DFT results

B1 Hf1 Sn1 [P3̄m1]
functional: DFT-r2SCAN
unit cell volume: 97.92 Å³
number of atoms in the cell: 6